r2SCAN+U predicts that Mn₂O₅As (C2/c) has a unit cell volume of 396.5 Å³ and a number of atoms in the cell of 32.